Calculated properties

LaLuS₂ (space group R3m); AM05; N(E) within ~0.2 eV of EF 0.299 states/eV per atom
VNi₉Zn₂ (space group P4/mmm); r2SCAN meta-GGA; modulus of elasticity in shear 97.3 GPa; E 253 GPa; transverse contraction ratio 0.30; ρ 8.98 g/cm³; B 208 GPa; universal anisotropy index A^U 1.1